Crystal, Space group, Theory, Remark, Maximum zone-center phonon frequency (no LO-TO splitting) [cm-1]
GaAlAsSb, No. 156, rVV10, without LO-TO splitting, 336